* Na2SnO3 (space group C2/m): the learned potential PET-MAD energy of the lowest competing structure found relative to the crystal (both relaxed with a machine-learned potential only) 93 meV atom⁻¹